Computed values

- tetragonal La2AgCu3Al4 (space group No. 115), Pt-for-Ag substitution (Pt_Ag), on 1 of 4 sublattice sites: OFR2 (remark: doubtful: it includes the strain energy of another functional's geometry) substitutional energy -1.86 eV
- hexagonal Hf2V3Ru (space group No. 194): r2SCAN Hf 5d partial density of states at the Fermi level per eV per Hf atom 0.34, V 3d partial density of states at the Fermi level per eV per V atom 0.77, Ru 4d partial density of states at the Fermi level per eV per Ru atom 0.14
- tetragonal K2HfI2Br4 (space group No. 139): r²SCAN+rVV10 energy spacing of the two uppermost valence bands 0.00 eV
- monoclinic SrCu2In2 (space group No. 12): r2SCAN density 6.53 g/cc, energy above the convex hull of competing phases 83 meV per atom, E_coh 3.17 eV per atom, D(EF) 0.54 per eV per atom
- tetragonal BaMgIn6 (space group No. 123): r2SCAN spectral width of the indefinite-permittivity range 0.00 eV, ⟨ε2^inter⟩ (800–2500 nm) 39
- triclinic Ag3Te6BrCl2 (space group No. 1), under 6 GPa pressure: r2SCAN (remark: doubtful: the average over energy may be far from the value at the Fermi level itself, and can even change the other way) mean density of states in a window of roughly ±0.4 eV centred on EF 0.206 states/eV per atom
- monoclinic LuBiO4 (space group No. 13): r2SCAN αe 1.51, electron polaron binding energy Ep 62 meV, e⁻ polaron eff. mass 0.40 m_0, mean polar LO phonon energy 40 meV
- alpha-quartz germania (space group No. 152), F–F defect pair (F_O–F_O): HSE06 (0/2+) transition level above the valence band 3.14 eV, (0/2+) transition level below the conduction band 2.33 eV, (2−/0) transition level above the valence band 5.36 eV, (2−/0) transition level below the conduction band 0.10 eV
- tetragonal Ti4Co5Ga (space group No. 123): r2SCAN volume magnetization μ0M 0.36 T, degree of spin polarisation at the Fermi energy 69 %
- a-In2O3-SnO2-Ga2O3 (molar ratio 37.5:52.9:9.6): r2SCAN (remark: a learned potential made the glass) εs 15.087
- tetragonal Ir2CuZn (space group No. 99), +0.75% axial strain in the [100] direction: HSE06 lowest zone-center optical phonon frequency (negative if imaginary) 110.8 cm-1
- VSn4 (space group Im-3m), 119Sn Mössbauer spectrum: r2SCAN Sn isomer shift δ (vs. CaSnO3 or SnO2) 2.21 mm/s, ΔEQ(Sn) 1.86 mm/s, principal EFG component Vzz at the Sn site -22.4 ×10²¹ V/m², η of the EFG at Sn 0.00
- anti-Ruddlesden-Popper Ca4Sb2O (space group No. 139), vacant Sb site (Va_Sb): r²SCAN+rVV10 with HSE06 band edges (remark: further charges may be stable) no. of unpaired electrons for defect charge +2 1, no. of unpaired electrons for defect charge +1 0.00
- hexagonal NH4In(HPO3)2 (space group No. 186): r²SCAN and r²SCAN+rVV10 no 1.626, refractive index for light polarized along the c axis 1.558
- tetragonal Ti3Pt2Ga (space group No. 123): r2SCAN Ti 3d partial density of states at the Fermi level per eV per Ti atom 0.81, Pt 5d partial density of states at the Fermi level per eV per Pt atom 0.22, Ga 4s partial density of states at the Fermi level per eV per Ga atom 0.029, Ga 4p partial density of states at the Fermi level per eV per Ga atom 0.12
- Fr2PdBr6 (space group Fm-3m), (111) surface, 18.6 Å film: HSE06 mean nearest-neighbour distance 2.789 Å, geometric slab thickness excluding atomic radii 15.64 Å, smallest interatomic separation 2.472 Å
- cubic NiV (space group No. 221): PBEsol (remark: without LO-TO splitting) highest Γ-point phonon frequency 169 cm-1
- hexagonal Sr4Zn3F14 (10-10) surface (space group No. 189), outermost layer F, subsurface Sr2ZnF4 and, on the other side, outermost layer F, subsurface SrF: r2SCAN average surface energy of the two slab faces 0.64 J m-2, occupied surface-state energy referenced to the valence band top 0.42 eV, average isotropic surface stress (positive = tensile) 0.5 N/m
- monoclinic In2Al2N3P (space group No. 8), +1% axial strain in the [001] direction: r2SCAN (remark: doubtful: the gap is so narrow that the bands may be crossed or inverted) calculated direct band gap 0.019 eV
- trigonal CsNa2Li3Bi2 (space group No. 156): PET-MAD-S 1.6+D3(BJ) (machine-learned potential) bulk modulus B0 14 GPa
- HfSi on Si(110), with segregated In: r²SCAN with HSE06 band edges (remark: this method failed its lab check) n-SBH 0.40 eV, p-SBH 0.72 eV
- orthorhombic TiNbCo (space group No. 63): r2SCAN single-crystal elastic constant C44 94.7 GPa, single-crystal elastic constant C55 86.5 GPa, single-crystal elastic constant C66 94.6 GPa
- tetragonal SrCoHgGa2 (space group No. 123): r2SCAN calculated bandgap 0.00 eV
- NaPr2(SO4)2F3 (space group C2/c): r2SCAN (remark: 4f levels left out) energy above hull (E_hull) 0.0 meV per atom, density 4.57 g/cc
- orthorhombic Rb2Pt3Te4 (space group No. 69): PBEsol lowest zone-center optical phonon frequency (negative if imaginary) 37.71 cm-1
- TaIr3 (110) [Pm-3m] deposited on ruthenium monosilicide (110) [P2_13]: r²SCAN+rVV10 shortest nearest-neighbour distance across the interface 2.41 Å, interfacial dipole energy -0.582 eV
- PuNi3-type GdCo3: r2SCAN volume magnetization μ0M 0.62 T, degree of spin polarisation at the Fermi energy 56 % [measured: saturation moment per atom = 0.55 μB]
- monoclinic AgGaOS (space group No. 14), n-type carriers: HSE06+SOC Seebeck coefficient S at T = 300 K and doping concentration 1e+18 cm⁻³ -339 μV K⁻¹, Seebeck coefficient S at T = 300 K and doping concentration 1e+20 cm⁻³ -45 μV K⁻¹
- tetragonal ScTiAl2 (space group No. 123): r2SCAN unscreened intraband plasma energy 4.37 eV, minimum unscreened plasma energy over polarizations 4.14 eV, energy of the lowest plasmon mode 15.46 eV, total solar absorptance of an opaque surface 45 %, visible transmittance T_vis at a film thickness of 10 nm 26 %, spectral width of the indefinite-permittivity range 0.00 eV
- monoclinic LaCu2Au4 (space group No. 7): r2SCAN magnetic moment 0.00 Bohr magnetons per atom
- tetragonal BaPdSi3 (space group No. 107): r2SCAN plasma frequency ωp 5.0 eV, rms Fermi velocity √⟨v_F²⟩ 0.74 ×10⁶ m/s, logarithmic average phonon frequency ω_log 19 meV, ħω̄_2 24 meV, EPC constant λ × second moment of the phonon energy ⟨ω²⟩ 330 meV², energy below which phonons contribute 50% of the EPC constant λ 20 meV
- tetragonal Rb2SBr4 (space group No. 139), +3% shear, axes [100] and [001]: LDA conduction-band effective mass 0.70 m_0